Rb2NaNiF6 (Fm-3m) was studied in r²SCAN, where its net moment per formula unit equals 1.0 μB.